First-principles data

## cubic Na-Ca-Tl-Sn compound NaCaTlSn (space group F-43m, No. 216)
DFT-PBEsol results
unit-cell volume (16 atoms): 429.9 Å³

## tetragonal KNa2BN2 (space group I4/mmm, No. 139)
DFT-r2SCAN results
unit-cell volume: 181.8 Å³
number of formula units Z: 2
volume per atom: 15.15 Å³

## rhombohedral Ta2SSe3 (space group R3m, No. 160)
PBE+D3(BJ) results
unit-cell volume (hexagonal axes): 740.7 Å³
number of formula units Z: 6
volume per atom: 20.57 Å³

## orthorhombic cobalt nickel silicide CoNiSi2 (space group Pmn2_1, No. 31)
DFT-PBEsol results
unit-cell volume (8 atoms): 92.74 Å³